Simulation summary

* tetragonal N<sub>2</sub>TeTh<sub>2</sub> (I4/mmm, No. 139): optB86b-vdW unit-cell volume (10 atoms) 217.5 Å³
* rock salt yttrium nitride: MS-B86bl unit-cell volume 118.4 Å³, number of atoms in the cell 8, volume per atom 14.80 Å³
* monoclinic Pb<sub>2</sub>Y (P2<sub>1</sub>/m, No. 11): r2SCAN unit-cell volume 171.3 Å³, number of atoms in the cell 6
* monoclinic Br<sub>6</sub>HgPu (C2/m, No. 12): r2SCAN+rVV10 unit-cell volume (16 atoms) 520.3 Å³